First-principles data

r2SCAN meta-GGA gives KI3Br2 [P2_1/m] a unit-cell volume (12 atoms) of 542.9 Å³. r2SCAN meta-GGA gives rock-salt erbium monosulfide a unit cell volume (8 atoms) of 161.0 Å³. PET-OMat-S (machine-learned potential) gives Mg3ZnO4 [Pmm2] a unit-cell volume of 92.00 Å³, a number of formula units Z of 1 and a volume per atom of 11.50 Å³. GGA-PBEsol predicts that Mg3NF3 [Pm-3m] has a volume of the conventional unit cell of 74.64 Å³ and a number of atoms in the cell of 7. r2SCAN meta-GGA predicts that InCu [Pmma] has a cell volume of 68.67 Å³, a number of atoms in the cell of 4 and a volume per atom of 17.17 Å³. PET-OMat-S (machine-learned potential) gives Li4MgBi3 [I4/mmm] a conventional cell volume (16 atoms) of 369.0 Å³. r2SCAN meta-GGA gives VNbC2 [P-6m2] a volume of the conventional unit cell (Z = 1) of 47.77 Å³. PBE+D3(BJ) gives Janus SnSSe [P3m1] a unit cell volume (3 atoms) of 72.10 Å³ and a volume per atom of 24.03 Å³. r2SCAN meta-GGA gives Pd5Ni [P4/mmm] a unit cell volume of 85.78 Å³ and a number of formula units Z of 1. HSE06 hybrid DFT predicts that zinc-blende ZnO has a unit cell volume (8 atoms) of 95.45 Å³. r2SCAN+rVV10 gives TiNbNi [Ima2] a cell volume (Z = 4) of 179.1 Å³. Vashishta (force field) gives alpha-quartz silica a unit-cell volume of 113.2 Å³, a number of atoms in the cell of 9 and a volume per atom of 12.58 Å³. Stillinger-Weber (force field) predicts that CdZnTe2 [P-4m2] has a unit cell volume of 124.2 Å³ and a number of formula units Z of 1. PBE+D3(BJ) gives B2NP [P-6m2] a volume of the conventional unit cell of 48.48 Å³ and a number of atoms in the cell of 4. BEEF-vdW predicts that YRhAu2 [I4/mmm] has a cell volume of 152.1 Å³ and a number of formula units Z of 2. r2SCAN meta-GGA predicts that ZrTiF6 [Fm-3m] has a unit cell volume of 552.6 Å³, a number of formula units Z of 4 and a volume per atom of 17.27 Å³. PET-OMat-S (machine-learned potential) gives HfSb [P2_13] a unit cell volume (Z = 4) of 178.4 Å³. r2SCAN+rVV10 gives Ba2NpSe2S2 [I4/mmm] a conventional cell volume (14 atoms) of 442.7 Å³ and a volume per atom of 31.62 Å³. GGA-PBEsol gives Ti2Hf5C7 [R3m] a cell volume (hexagonal axes) of 615.2 Å³ and a number of formula units Z of 3. HSE06 hybrid DFT predicts that Zr2InN [P63/mmc] has a volume of the conventional unit cell of 138.5 Å³, a number of atoms in the cell of 8 and a volume per atom of 17.31 Å³. r2SCAN meta-GGA gives Sr2CuTaS5 [Cmc2_1] a unit cell volume (Z = 4) of 782.6 Å³ and a volume per atom of 21.74 Å³. PET-OMat-S (machine-learned potential) gives RbMgBi [P4/nmm] a conventional cell volume (Z = 2) of 223.2 Å³ and a volume per atom of 37.19 Å³. MACE-MPA-0+D3(BJ) (machine-learned potential) predicts that SrGa4O7 [C2/c] has a unit cell volume (Z = 4) of 695.8 Å³. PBE+U predicts that Ni2InGaO5 [P6_3/mmc] has a unit-cell volume (18 atoms) of 214.6 Å³.